Computed values

We ran GGA-PBEsol on ZrSiO₄ (zirconium orthosilicate) (P-4m2, #115) and found that its cell volume is 60.13 Å³ and its number of formula units Z is 1.
When LaYCu₄Si₄ (Cmmm, #65) is calculated with r²SCAN, the cell volume (Z = 2) is 326.4 Å³ and the volume per atom is 16.32 Å³.
When TiAu₄ (I4/m, #87) is calculated with EAM (force field), the cell volume is 174.2 Å³ and the number of atoms in the cell is 10.
We ran r²SCAN on Hf3TiN4 (Pm-3m) and found that its cell volume is 89.28 Å³ and its number of formula units Z is 1.
When Ca2Au2CoNiP4 (C222) is calculated with PET-OMat-S (machine-learned potential), the cell volume is 332.1 Å³, the number of atoms in the cell is 20 and the volume per atom is 16.61 Å³.
When LiCaB (Pnma, #62) is calculated with r²SCAN, the cell volume is 253.0 Å³, the number of formula units Z is 4 and the volume per atom is 21.08 Å³.
When CsZnAs (P4/nmm, #129) is calculated with r²SCAN, the cell volume (6 atoms) is 173.0 Å³.
We ran r²SCAN on Be₉Zn₃As₄Te₆ (C222, #21) and found that its cell volume (44 atoms) is 880.9 Å³.
When In₆As₅N (P31m, #157) is calculated with r²SCAN, the cell volume (12 atoms) is 309.8 Å³ and the volume per atom is 25.82 Å³.
We ran r2SCAN+rVV10 on NbSe₂Cl₂ (P-1, #2) and found that its cell volume is 471.6 Å³ and its number of formula units Z is 4.
When Mg₅Zn (Pmma, #51) is calculated with GGA-PBEsol, the cell volume is 251.4 Å³ and the number of atoms in the cell is 12.
When GaNbO₄ (gallium niobate) (F-43m, #216) is calculated with MACE-MPA-0 (machine-learned potential), the cell volume (Z = 4) is 624.7 Å³.
When ZrSiC₂ (P6₃mc, #186) is calculated with LDA, the cell volume (Z = 2) is 103.3 Å³.
We ran r²SCAN on Ag6AuSn2 (C2/c) and found that its cell volume (36 atoms) is 686.2 Å³.
When Fe₆Co₉Cu (Pm-3m, #221) is calculated with r²SCAN, the cell volume (16 atoms) is 181.1 Å³.
When In₃PSb₂ (P3m1, #156) is calculated with GGA-PBEsol, the cell volume is 188.7 Å³ and the number of atoms in the cell is 6.